First-principles data

When InNbS<sub>2</sub> [P-6m2] is calculated with r²SCAN, from the optical spectrum, the plasma energy of the free electrons is 2.33 eV. We ran r²SCAN, from the optical spectrum on Mo<sub>4</sub>C<sub>15</sub>O<sub>4</sub>N<sub>3</sub>Cl<sub>8</sub> [Amm2] and found that its plasma energy of the free electrons is 3.29 eV. When TiTa<sub>2</sub>Mo [Immm] is calculated with r²SCAN+rVV10, from the optical spectrum, the plasma energy of the free electrons is 5.97 eV.